First-principles data

Au5Cd [P-62m] by OFR2 -> ΔHf -0.1 eV/atom
CdCl2-type CoCl2 [R-3m] by MACE-MPA-0 (a learned potential that was trained on PBE), at its own relaxed structure and not DFT's -> ΔHf -0.5 eV/atom; vs observed: formation enthalpy = -326 kJ/mol (298 K)